Computed values

dysprosium oxychloride (space group #166)
functional: DFT-r2SCAN
volume of the conventional unit cell (hexagonal axes, Z = 6): 357.3 Å³
volume per atom: 19.85 Å³

Ir3Ca2Si (space group #166)
functional: DFT-r2SCAN
unit-cell volume (hexagonal axes, 18 atoms): 309.1 Å³

selenium (space group #63)
functional: optB88-vdW
cell volume (8 atoms): 243.7 Å³

VB4 (space group #58)
functional: DFT-r2SCAN
volume of the unit cell (Z = 2): 78.20 Å³